Calculated properties

Formula	Space group	System	Method	Remark	Result
N2OSi2	Cmc21, #36	P_Si–H_i complex	HSE	P_Si–H_i(+2) is lower with its parts further apart	metastable transition level ε(+2/+1) measured from the VBM 3.43 eV; metastable transition level ε(+2/+1) measured down from the CBM 3.18 eV
A-La2O3	-	C_La center	PBE0	C_La can rearrange into a lower defect	metastable transition level ε(-1/-2) measured from the VBM 4.85 eV
baddeleyite-type HfO2	-	C_O–F_i complex	r²SCAN	C_O–F_i(+1) can rearrange into a lower defect; C_O–F_i can rearrange into a lower defect	metastable transition level ε(+2/+1) measured from the VBM 1.91 eV
wurtzite AlN	-	C_N–V_Al complex	r²SCAN	C_N–v_Al(+2) can rearrange into a lower defect; C_N–v_Al(+2) may not be converged; C_N–v_Al can rearrange into a lower defect	metastable transition level ε(+2/+1) measured from the VBM 2.53 eV
cubic diamond (C)	-	Mg_C–Mg_C complex	HSE	Mg_C–Mg_C(+2) is lower with its parts further apart; Mg_C–Mg_C(+2) may not be converged; a lower state of Mg_C–Mg_C(+2) may be missing	metastable transition level ε(+2/+1) measured from the VBM 2.06 eV; metastable transition level ε(+2/+1) measured down from the CBM 3.25 eV
bixbyite In2O3	Ia-3, #206	Mo_In–V_In complex	HSE	the host may rearrange around Mo_In–v_In(+3)	metastable transition level ε(+3/+2) measured from the VBM 1.41 eV; metastable transition level ε(+3/+2) measured down from the CBM 1.19 eV
h-BN	-	C_N–V_B complex	r²SCAN	C_N–v_B(+1) can rearrange into a lower defect; C_N–v_B(0) can rearrange into a lower defect; C_N–v_B can rearrange into a lower defect	metastable transition level ε(+1/0) measured from the VBM 2.28 eV
zinc blende SeZn	-	N_Se–N_Se complex	r²SCAN	the host may rearrange around N_Se–N_Se(+2)	metastable transition level ε(+2/+1) measured from the VBM 0.98 eV